Calculated properties

Calculations on IrWO4 (space group I4_1md) with r²SCAN (remark: doubtful: the cell and its end members may not have kept one structure) yield an alloy formation enthalpy from the P42/mnm parent compounds IrO2 and WO2 of -13.33 meV atom⁻¹.